{"formula": "Y₈Pd", "sg": "P6̄2m", "case": "-2.4% biaxial strain in the (0001) plane", "xc": "MACE-MPA-0 (machine-learned potential)", "energy relative to the unstrained structure [meV per atom]": 8.983, "average in-plane stress (tensile positive) [GPa]": -1.983}
{"formula": "In₄BAs₂PSb₂", "sg": "Cm", "case": "-0.8% biaxial strain in the (001) plane", "xc": "DFT (PBEsol)", "energy relative to the unstrained structure [meV per atom]": 1.089, "average in-plane stress (tensile positive) [GPa]": -0.832}
{"formula": "InAlPSb", "sg": "Pmm2", "case": "-3% biaxial strain in the (001) plane", "xc": "r2SCAN meta-GGA", "energy relative to the unstrained structure [meV per atom]": 15.28, "average in-plane stress (tensile positive) [GPa]": -3.082}
{"formula": "Fr2ZnCdAs2", "sg": "P-6m2", "case": "+1.5% biaxial strain in the (0001) plane, other dimensions held", "xc": "HSE06 hybrid DFT", "energy relative to the unstrained structure [meV per atom]": 4.624, "average in-plane stress (tensile positive) [GPa]": 1.347}
{"formula": "chalcopyrite AgInSe₂", "case": "-3% uniaxial strain along [110]", "xc": "DFT (PBEsol)", "energy relative to the unstrained structure [meV per atom]": 3.293, "uniaxial stress (+ tensile, − compressive) [GPa]": -1.244}
{"formula": "TiCoNi₂", "sg": "P4/mmm", "case": "+1% biaxial strain in the (001) plane", "xc": "SevenNet-l3i5 (machine-learned potential)", "energy relative to the unstrained structure [meV per atom]": 1.823, "average in-plane stress (tensile positive) [GPa]": 2.445}
{"formula": "Na₃Ag₃Sb₂", "sg": "R3̄m", "case": "+1% uniaxial strain along [0001]", "xc": "MACE-MPA-0 (machine-learned potential)", "energy relative to the unstrained structure [meV per atom]": 0.410, "uniaxial stress (+ tensile, − compressive) [GPa]": 0.495}
{"formula": "Nb₅Mn₄Ru", "sg": "P4/mmm", "case": "+2% biaxial strain in the (001) plane", "xc": "PET-OMat-S (machine-learned potential)", "energy relative to the unstrained structure [meV per atom]": 13.23, "average in-plane stress (tensile positive) [GPa]": 7.083}
{"formula": "K₄InI₃Br₂", "sg": "C2/m", "case": "+1% uniaxial strain along [010]", "xc": "SevenNet-l3i5+D3(BJ) (machine-learned potential)", "energy relative to the unstrained structure [meV per atom]": 0.405, "uniaxial stress (+ tensile, − compressive) [GPa]": 0.320}
{"formula": "rock-salt NaCl", "sg": "Fm-3m", "case": "+2.4% biaxial strain in the (110) plane", "xc": "WC", "energy relative to the unstrained structure [meV per atom]": 3.161, "average in-plane stress (tensile positive) [GPa]": 1.088}
{"formula": "Fe₁₃Ge₃", "sg": "Pm3̄m", "case": "-0.75% biaxial strain in the (001) plane", "xc": "r2SCAN meta-GGA", "remark": "doubtful", "energy relative to the unstrained structure [meV per atom]": -0.032, "average in-plane stress (tensile positive) [GPa]": 0.003}
{"formula": "SrTiF₆", "sg": "R3̄m", "case": "-1.5% biaxial strain in the (0001) plane", "xc": "MACE-MPA-0 (machine-learned potential)", "energy relative to the unstrained structure [meV per atom]": 2.169, "average in-plane stress (tensile positive) [GPa]": -1.774}
{"formula": "Rb₂PdH₆", "sg": "Fm3̄m", "case": "+1.6% uniaxial strain along [110]", "xc": "r2SCAN meta-GGA", "energy relative to the unstrained structure [meV per atom]": 0.262, "uniaxial stress (+ tensile, − compressive) [GPa]": 0.303}
{"formula": "Fe₃CoSi₄", "sg": "R3", "case": "+3.6% biaxial strain in the (0001) plane, other dimensions held", "xc": "r2SCAN meta-GGA", "remark": "doubtful", "energy relative to the unstrained structure [meV per atom]": 40.31, "average in-plane stress (tensile positive) [GPa]": 14.99}
{"formula": "RbK₂TlBr₄", "sg": "P2/m", "case": "+3.6% biaxial strain in the (001) plane, other dimensions held", "xc": "MACE-MPA-0 (machine-learned potential)", "energy relative to the unstrained structure [meV per atom]": 8.002, "average in-plane stress (tensile positive) [GPa]": 0.873}
{"formula": "Mg2Mn2S3Se", "sg": "Cm", "case": "+1% uniaxial strain along [001]", "xc": "SevenNet-0+D3(BJ) (machine-learned potential)", "energy relative to the unstrained structure [meV per atom]": 0.408, "uniaxial stress (+ tensile, − compressive) [GPa]": 0.581}
{"formula": "MgAgCl₃", "sg": "P3̄1m", "case": "+1.2% biaxial strain in the (11-20) plane", "xc": "PET-MAD-S 1.6 (machine-learned potential)", "energy relative to the unstrained structure [meV per atom]": 0.841, "average in-plane stress (tensile positive) [GPa]": 0.455}
{"formula": "ordered Ga₀.₇₅Al₀.₂₅N", "sg": "P4̄3m", "case": "+0.8% uniaxial strain along [001]", "xc": "DFT (PBEsol)", "energy relative to the unstrained structure [meV per atom]": 0.320, "uniaxial stress (+ tensile, − compressive) [GPa]": 1.373}
{"formula": "AuAlS₂", "sg": "R3̄m", "case": "+2% biaxial strain in the (0001) plane, other dimensions held", "xc": "DFT (PBEsol)", "energy relative to the unstrained structure [meV per atom]": 6.825, "average in-plane stress (tensile positive) [GPa]": 2.765}
{"formula": "Sn4CSi3", "sg": "Amm2", "case": "+1% biaxial strain in the (001) plane", "xc": "PET-MAD-S 1.6 (machine-learned potential)", "energy relative to the unstrained structure [meV per atom]": 1.434, "average in-plane stress (tensile positive) [GPa]": 0.939}
{"formula": "ordered Cd₀.₄Hg₀.₆S", "sg": "R3m", "case": "-1.2% uniaxial strain along [1-100]", "xc": "PET-MAD-S 1.6 (machine-learned potential)", "energy relative to the unstrained structure [meV per atom]": 0.424, "uniaxial stress (+ tensile, − compressive) [GPa]": -0.424}
{"formula": "InGa4P2As3", "sg": "Imm2", "case": "-3% uniaxial strain along [010], other dimensions held", "xc": "PET-OMat-S (machine-learned potential)", "energy relative to the unstrained structure [meV per atom]": 8.453, "uniaxial stress (+ tensile, − compressive) [GPa]": -3.944}
{"formula": "TiMnV₄Mo₂", "sg": "Pmmn", "case": "-0.8% biaxial strain in the (001) plane", "xc": "SevenNet-l3i5 (machine-learned potential)", "energy relative to the unstrained structure [meV per atom]": 1.218, "average in-plane stress (tensile positive) [GPa]": -1.748}
{"formula": "CsI₂", "sg": "C2/m", "case": "+2% biaxial strain in the (100) plane, other dimensions held", "xc": "DFT (PBEsol)", "energy relative to the unstrained structure [meV per atom]": 2.328, "average in-plane stress (tensile positive) [GPa]": 0.333}
{"formula": "Hf₃CO₂", "sg": "Immm", "case": "-1% biaxial strain in the (001) plane", "xc": "CHGNet 0.3.0 (machine-learned potential)", "energy relative to the unstrained structure [meV per atom]": 2.696, "average in-plane stress (tensile positive) [GPa]": -3.497}
{"formula": "Fe₄HfSi₃", "sg": "P4/mmm", "case": "-3% biaxial strain in the (001) plane", "xc": "r2SCAN meta-GGA", "energy relative to the unstrained structure [meV per atom]": 32.32, "average in-plane stress (tensile positive) [GPa]": -15.04}
{"formula": "ZrSnS₂Se₂", "sg": "Cm", "case": "+1.5% biaxial strain in the (010) plane", "xc": "DFT (PBEsol)", "energy relative to the unstrained structure [meV per atom]": 2.144, "average in-plane stress (tensile positive) [GPa]": 1.065}
{"formula": "Al3B2Sb5", "sg": "I-4m2", "case": "-1.5% biaxial strain in the (001) plane", "xc": "PET-MAD-S 1.6+D3(BJ) (machine-learned potential)", "energy relative to the unstrained structure [meV per atom]": 3.977, "average in-plane stress (tensile positive) [GPa]": -1.778}
{"formula": "CaZrPbO5", "sg": "P-1", "case": "+2.4% uniaxial strain along [100], other dimensions held", "xc": "r2SCAN meta-GGA", "energy relative to the unstrained structure [meV per atom]": 5.262, "uniaxial stress (+ tensile, − compressive) [GPa]": 4.832}
{"formula": "Co₂Ga₂Ge", "sg": "P3̄m1", "case": "-2% biaxial strain in the (0001) plane", "xc": "r2SCAN meta-GGA", "remark": "doubtful", "energy relative to the unstrained structure [meV per atom]": 11.81}
{"formula": "BaYb₂NiO₅", "sg": "Immm", "case": "-0.75% uniaxial strain along [001]", "xc": "DFT (PBEsol)", "remark": "doubtful", "energy relative to the unstrained structure [meV per atom]": 0.486, "uniaxial stress (+ tensile, − compressive) [GPa]": -1.563}
{"formula": "Zr₄Ti₄CuAg₃", "sg": "Cm", "case": "+3% biaxial strain in the (010) plane, other dimensions held", "xc": "PET-OMat-S (machine-learned potential)", "energy relative to the unstrained structure [meV per atom]": 21.94, "average in-plane stress (tensile positive) [GPa]": 5.779}